DFT results

With r2SCAN+rVV10, we obtain for AlSi2C2N (space group Cmc21) a total magnetic moment per formula unit of 0.00 μB.

With DFT (PBEsol), we obtain for LiNiSn (space group R-3m) a magnetic moment of 0.00 μB/formula unit.